Computed values

crystal	symmetry	case	theory	remark	result
As2 Ba1 Ni1 Zn1	I-4m2, No. 119	-	SevenNet-l3i5 (machine-learned potential)	-	lowest zone-center optical phonon frequency (negative if imaginary) -38.13 1/cm
C2 Cr3 Ge2 Ti1	P3m1, No. 156	-	r2SCAN	-	unscreened Drude plasma frequency ħω_p 3.37 eV; lowest principal unscreened plasma frequency 2.45 eV; energy of the lowest plasmon mode 18.72 eV; solar absorptance of an opaque sample 47 %; VLT (10 nm film) 23 %; energy width ΔE of the hyperbolic window 0.00 eV
thallium cobalt trichloride	P63/mmc, No. 194	-2.4% (10-10) biaxial strain	r2SCAN	doubtful: the cells may be in different spin or electronic states, so their differences needn't come from the stated change	calculated band gap 0.55 eV
BaSrNiGa	R3m	-	r2SCAN+rVV10	-	principal EFG component Vzz at the Ga site 6.68 ×10²¹ V/m²; Ga quadrupolar asymmetry parameter ηQ 0.00; Ga NQCC (absolute value) 27.6 MHz; highest nuclear quadrupole resonance frequency of gallium 13.8 MHz